Computed values

Compound & Symmetry & Case & Theory & Remark & Result \\
\hline
film of HgCdTe$_2$ (100) [zincblende (110)] on Ag$_2$O$_3$ (110) & - & - & r2SCAN+rVV10 with HSE06 band edges & - & valence offset (film less substrate) 1.31 eV; conduction offset (film less substrate) 0.04 eV \\
InAuCu & No. 74 & - & HSE06 & - & lowest optical phonon at the zone centre (negative if imaginary) -25.64 cm⁻¹ \\
amorphous Al47Hf39Si14 oxide & - & - & r2SCAN+rVV10 & a learned potential made the glass & electronic dielectric constant 3.44; static dielectric constant 12.5 \\
C20H24Cl2N8Ru & I4 & - & r2SCAN+rVV10 & - & computed band gap 1.93 eV \\
Bi$_2$MoZr$_6$ & No. 189 & - & r²SCAN & - & electrons per atom (filled shells, Bi 6p) 3.6; band centre from the Fermi level (filled shells, Bi 6p) -3.51 eV \\
Pd$_2$Hf$_3$N & No. 65 & - & r²SCAN & - & plasma frequency 3.74 eV; rms Fermi velocity 3.64 ×10⁵ m/s; resistivity times mean free path 14.5 ×10⁻¹⁶ Ω m²; lowest plasma frequency 3.39 eV; highest plasma frequency 4.27 eV; resistivity times mean free path along best axis 11.5 ×10⁻¹⁶ Ω m² \\
RbYS2 & R-3m & Cr on Y's site & HSE06 & - & transition level above valence band (+2/0) 0.34 eV; transition level below conduction band (+2/0) 2.93 eV; transition level above valence band (0/-1) 2.31 eV; transition level below conduction band (0/-1) 0.96 eV \\
Ca$_2$SrTe$_3$ & No. 164 & - & r2SCAN+SOC & - & undoped conductivity over relaxation time (900 K) 0.00022 ×10¹⁸ per Ω m s \\
C$_{28}$H$_8$F$_{10}$S$_4$ & No. 2 & - & r2SCAN+rVV10 & - & mean Bader charge (C) 0.18 e; mean Bader charge (H) 0.09 e; mean Bader charge (S) 0.26 e; mean Bader charge (F) -0.67 e \\
CoCrAs$_2$ & No. 164 & - & r²SCAN & - & states at the Fermi level 0.39 per eV per atom \\
WNb$_4$ & No. 87 & biaxial ε$_∥$ = +1.5%, (001) plane & HSE06 & doubtful: the k-mesh, or the interpolation on it, may be too coarse; without LO-TO splitting & top optical phonon 223 cm⁻¹ \\
Hf8Zr2C7N & Pm & middle pair & r²SCAN & - & density of states within about 0.4 eV of the Fermi level 0.287 states/eV per atom \\
MoOCl$_3$ & No. 14 & - & r2SCAN+rVV10 & - & largest spin moment on one atom 0.452 μB \\
MgNi2Cl6 & C2/m & - & rVV10 & - & energy of formation -1.26 eV per atom \\
GaZn$_2$Ni$_3$ & No. 123 & - & r²SCAN & - & width of hyperbolic range 0.00 eV; mean interband ε2 from 800 to 2500 nm 20 \\
GaCsO$_2$ & No. 61 & - & HSE06 & - & computed band gap 4.98 eV \\
La$_{40}$O$_{60}$ glass & - & vanadium incorporated on the La site, average over sites, Fermi level at the valence band maximum, μ_V from bcc V and μ_La from double hexagonal close-packed La & r²SCAN & the same calculation in HSE06 failed its lab check; a learned potential made the glass & formation energy (charge +2) -2.19 eV; formation energy (charge +1) -0.09 eV; formation energy (charge 0) 2.62 eV; formation energy (charge -1) 5.88 eV \\
Zr$_4$InC$_2$Bi & No. 187 & - & r²SCAN & - & plasma frequency 4.11 eV; rms Fermi velocity 6.61 ×10⁵ m/s; resistivity times mean free path 19.5 ×10⁻¹⁶ Ω m²; lowest plasma frequency 1.72 eV; highest plasma frequency 4.89 eV; resistivity times mean free path along best axis 14.0 ×10⁻¹⁶ Ω m² \\
OsHf$_2$H$_2$ & No. 139 & - & r²SCAN & - & states at Fermi level with spin-orbit coupling 0.12 per eV per atom; cohesive energy with spin-orbit coupling 5.56 eV/atom \\
AlAg$_2$F$_5$ & No. 63 & - & r2SCAN shifted to the HSE06 gap & - & refractive index at 589 nm (along a) 1.55; refractive index at 589 nm (along b) 1.56; refractive index at 589 nm (along c) 1.62 \\
Al$_5$Ag$_4$Ca$_2$ & No. 71 & - & r²SCAN & - & resistivity times mean free path along worst axis 28.9 ×10⁻¹⁶ Ω m² \\
TeSe2 & C2 & holes & r2SCAN+SOC & The undoped crystal's own electrons and holes change the coefficient by 10 μV/K or more up to 10¹⁹ per cm³ at 900 K, and the second set's often at heavier doping and lower temperature too. Those values hang on the gap, and on giving electrons and holes the same relaxation time. r2SCAN usually makes a gap too narrow. HSE06 gives these bands a gap of 1.05 eV & Seebeck coefficient at 300 K (doping 1e+18 per cm³) 519 μV/K; Seebeck coefficient at 300 K (doping 1e+19 per cm³) 327 μV/K; Seebeck coefficient at 300 K (doping 1e+20 per cm³) 169 μV/K; Seebeck coefficient at 300 K (doping 1e+21 per cm³) 53 μV/K \\
AgY$_2$NaSe$_4$ & No. 10 & under 2 GPa pressure & r²SCAN & - & longest distance from Ag to its first shell of neighbours 2.928 Å; change in volume -3.561 % \\
HoAl$_3$B$_4$O$_{12}$ & No. 155 & - & r²SCAN & signs depend on the cell's orientation & electrons' part of the Pockels coefficient (r11) -0.71 pm/V; electrons' part of the Pockels coefficient (r41) 0.00 pm/V \\
Al$_5$Ge$_3$ & No. 51 & - & r²SCAN & - & shear modulus 41 GPa; Young's modulus 105 GPa \\
Mg2InH2 & I4/mmm & - & GGA-PBEsol & - & shear modulus 27 GPa; Young's modulus 69 GPa \\
TaCoP & Pnma & - & r²SCAN & - & elastic constant (C11) 432 GPa; elastic constant (C12) 206 GPa; elastic constant (C13) 163 GPa; elastic constant (C22) 406 GPa; elastic constant (C23) 196 GPa; elastic constant (C33) 421 GPa \\
ordered CaCd$_{0.5}$Zn$_{0.5}$S$_2$ & No. 25 & - & r²SCAN & - & volume 26.5 Å³ per atom \\
(210)-oriented K$_2$InCl$_5$·H$_2$O surface & No. 62 & outermost layer H, subsurface KClO & r²SCAN & - & computed gap at face 4.26 eV \\
ZnSrBaO$_3$ & No. 63 & - & r²SCAN & has imaginary modes & most imaginary phonon frequency -41 cm-1; highest phonon frequency 537 cm-1; highest longitudinal phonon frequency at gamma 537 cm-1 \\
VTiN & No. 31 & - & r²SCAN & - & shear modulus 141 GPa; Young's modulus 354 GPa \\
TaPa$_2$AlN$_6$ & No. 14 & - & HSE06 & - & computed least direct gap 1.69 eV \\